Calculated properties

Q: What does r²SCAN give for Ba2CN2F2 (Fmm2)?
A: The volume of the unit cell (28 atoms) is 533.7 Å³.

Q: What does GGA-PBEsol give for WMgSr2Se6 (I4/m)?
A: The unit cell volume (Z = 2) is 491.3 Å³.

Task: estimate the PET-MAD-S 1.6 (machine-learned potential) result for Sn2In6Ag2Au5Cu (Fmm2).
Answer: conventional cell volume 1332 Å³ and number of atoms in the cell 64

Q: What does PET-OMAD-S (machine-learned potential) give for IrAgS2 (P-3m1)?
A: The cell volume (4 atoms) is 67.57 Å³.

Task: estimate the MACE-MPA-0 (machine-learned potential) result for fcc Pb.
Answer: volume of the conventional unit cell (4 atoms) 125.1 Å³

Task: estimate the r²SCAN result for zircon-type ScPO4 (I41/amd).
Answer: unit-cell volume (Z = 4) 251.8 Å³

Q: What does r2SCAN+rVV10 give for ZrMn2Na3Te6 (C2/m)?
A: The unit cell volume (24 atoms) is 664.8 Å³.

Q: What does r2SCAN+D3(BJ) give for Nb4S3Te5 (Pm)?
A: The conventional cell volume is 297.0 Å³, the number of formula units Z is 1 and the volume per atom is 24.75 Å³.

Task: estimate the BKS (force field) result for SiO2 (P213).
Answer: volume of the conventional unit cell (Z = 8) 337.4 Å³

Task: estimate the BEEF-vdW result for InCa2 (P-62m).
Answer: unit cell volume (9 atoms) 307.4 Å³

Q: What does GGA-PBE give for SnSiGeO6 (P1)?
A: The cell volume (9 atoms) is 137.0 Å³.

Task: estimate the SevenNet-0 (machine-learned potential) result for Cu2AlGaO4 (P-3m1).
Answer: unit cell volume (8 atoms) 86.33 Å³

Q: What does LDA give for AuAgBaF6 (C2)?
A: The conventional cell volume is 284.3 Å³, the number of formula units Z is 2 and the volume per atom is 15.79 Å³.

Task: estimate the r²SCAN result for Zn2SeTe (P3m1).
Answer: unit-cell volume 102.5 Å³, number of formula units Z 1 and volume per atom 25.63 Å³

Task: estimate the PET-OMat-S (machine-learned potential) result for FeLuC2 (P4/nmm).
Answer: conventional cell volume 87.07 Å³, number of formula units Z 2 and volume per atom 10.88 Å³

Task: estimate the LDA result for ordered InP0.2As0.8 (I-4).
Answer: unit cell volume (20 atoms) 536.4 Å³